DFT results

When RbCaLuSe3 (P3m1) is calculated with r2SCAN+rVV10, the unit cell volume is 169.8 Å³, the number of atoms in the cell is 6 and the volume per atom is 28.30 Å³.
We ran r2SCAN+U on Na$_6$NiO$_4$ (#9) and found that its unit cell volume is 571.1 Å³ and its number of atoms in the cell is 44.
We ran HSE06 hybrid DFT on Sr4CaTe5 (I4/mmm) and found that its volume of the unit cell (20 atoms) is 731.0 Å³.
When rock salt InSe is calculated with optB86b-vdW, the conventional cell volume is 202.8 Å³, the number of atoms in the cell is 8 and the volume per atom is 25.36 Å³.
When Cu$_6$Ge$_{19}$O$_{32}$ (#10) is calculated with r2SCAN meta-GGA, the cell volume is 579.1 Å³, the number of formula units Z is 1 and the volume per atom is 10.16 Å³.
We ran GFN1-xTB (tight binding) on InGa$_2$P$_3$ (#9) and found that its cell volume V (24 atoms) is 561.4 Å³ and its volume per atom is 23.39 Å³.
We ran r2SCAN meta-GGA on h-WO$_3$ (#193) and found that its unit cell volume (Z = 6) is 360.7 Å³ and its volume per atom is 15.03 Å³.
We ran r2SCAN meta-GGA on LuWN$_3$ (#11) and found that its unit cell volume (10 atoms) is 149.2 Å³.
We ran r2SCAN meta-GGA on Hf$_2$Ta$_2$C$_3$ (#166) and found that its unit-cell volume (hexagonal axes, 21 atoms) is 274.1 Å³ and its volume per atom is 13.05 Å³.
We ran r2SCAN+rVV10 on Cs$_2$HgI$_4$ (#11) and found that its cell volume is 660.4 Å³, its number of atoms in the cell is 14 and its volume per atom is 47.17 Å³.
We ran r2SCAN meta-GGA on Tl$_2$Sc$_4$Zr$_6$N$_9$ (#164) and found that its conventional cell volume (21 atoms) is 283.9 Å³.
We ran DFT-LDA on orthoferrite SmFeO$_3$ (#62) and found that its volume of the conventional unit cell (20 atoms) is 207.6 Å³.
When RbSr(CO$_3$)F (#187) is calculated with optB86b-vdW, the volume of the unit cell (Z = 1) is 116.1 Å³ and the volume per atom is 16.59 Å³.
We ran HSE06 hybrid DFT on rhombohedral YRb2KI6 (R-3, no. 148) and found that its unit cell volume (hexagonal axes) is 1506 Å³ and its number of formula units Z is 3.
When NbWC (#129) is calculated with rSCAN, the unit cell volume is 78.79 Å³, the number of atoms in the cell is 6 and the volume per atom is 13.13 Å³.
When EuIr$_2$Si$_2$ (#139) is calculated with r2SCAN meta-GGA, the cell volume V is 170.9 Å³ and the number of atoms in the cell is 10.
We ran Stillinger-Weber (force field) on Cd$_5$Hg$_2$Te$_7$ (#160) and found that its cell volume (hexagonal axes, 42 atoms) is 1424 Å³.
We ran r2SCAN+rVV10 on Ga2Al4O8(O2) (Pnnm) and found that its unit cell volume is 382.4 Å³ and its number of formula units Z is 2.
We ran MACE-MPA-0 (machine-learned potential) on Ti5Mo (P-1) and found that its conventional cell volume (Z = 1) is 99.91 Å³.
When La$_3$Sc (#221) is calculated with r2SCAN+rVV10, the unit cell volume is 132.1 Å³, the number of formula units Z is 1 and the volume per atom is 33.02 Å³.
We ran BEEF-vdW on Zn4SeTe2S (Cm) and found that its conventional cell volume is 418.2 Å³ and its number of formula units Z is 2.
We ran r2SCAN meta-GGA on PtZnGa2 (P-3m1) and found that its unit cell volume (4 atoms) is 69.67 Å³ and its volume per atom is 17.42 Å³.
We ran r2SCAN meta-GGA on Sr$_3$Zr$_2$O$_7$ (#139) and found that its unit cell volume is 359.0 Å³ and its number of atoms in the cell is 24.
We ran rigid-ion Morse (force field) on α-PbO2-type SnO$_2$ (#60) and found that its unit-cell volume (Z = 4) is 142.2 Å³.